Simulation summary

KEuFeO3 (potassium europium iron oxide) (space group Cmcm) was studied in r2SCAN+U, where its magnetic moment equals 0.33 μB per atom. A (11-20) slab of CoPt3 intermetallic (space group R-3m) (t_film = 6.8 Å) was studied in r2SCAN, where its magnetic moment equals 0.80 μB per atom. Within r2SCAN, AmMg3P3 (americium magnesium phosphide) (space group P63/mmc) is found to have a magnetic moment of 0.00 μB per atom. Sc2ZrO5 (scandium zirconium oxide) (space group C2/c) was studied in r2SCAN, where its magnetic moment equals 0.00 μB per atom. When Mn4N (ε, Pm-3m) at ambient pressure is measured, the saturation moment per atom is 0.234 μB (77 K). Within HSE03, antiperovskite Mn4N (at p = 12 GPa) is found to have a magnetic moment of 2.98 μB per atom. Ti3Sn intermetallic (space group Cmcm) was studied in r2SCAN, where its magnetic moment equals 0.00 μB per atom. Cr2GeB (space group P63/mmc) was studied in r2SCAN, where its magnetic moment equals 0.00 μB per atom. α-CaZn2P2O8 was studied in r2SCAN, where its magnetic moment equals 0.00 μB per atom.